Within DFT-LDA, ordered YSc₀.₅Al₀.₅N₂ (Pmmm) is found to have a unit cell volume of 97.12 Å³, a number of atoms in the cell of 8 and a volume per atom of 12.14 Å³.
Ti₄MoPt₃ (P4/mmm) was studied in EAM (force field) (remark: doubtful: it relaxed to a cell whose proportions differ from the given one's by over 8%), where its volume of the unit cell equals 132.4 Å³ and its number of formula units Z equals 1.